First-principles data

Pt$_{2}$Co$_{5}$NiGe$_{4}$ [Fmm2, #42] was studied in LDA (remark: another spin order may be lower), where its total magnetic moment per formula unit equals 3.55 μB.

Within r²SCAN, Y$_{2}$CoGa [Fm$\bar{3}$m, #225] (remark: the magnetic order is undecided) is found to have a total magnetic moment per formula unit of 1.34 μB.

Within r²SCAN, CsMnN$_{2}$ [Fd$\bar{3}$m, #227] (remark: the magnetic order is undecided) is found to have a total magnetic moment per formula unit of 0.00 μB.

MnPd2O6 [P-31m] was studied in LDA (VWN), where its total magnetic moment per formula unit equals 3.00 μB.

CdSnF$_{4}$ [C2/c, #15] was studied in GGA-PBEsol, where its total magnetic moment per formula unit equals 0.00 μB.

CaMnP2 [P4/nmm] was studied in r²SCAN, where its total magnetic moment per formula unit equals 0.00 μB.

Within r²SCAN, Zr$_{7}$N$_{8}$ [P$\bar{1}$, #2] is found to have a total magnetic moment per formula unit of 0.00 μB.

Within GGA-PBEsol, Nb$_{2}$WVO$_{8}$ [Cmm2, #35] (remark: not the ground state) is found to have a total magnetic moment per formula unit of 2.31 μB.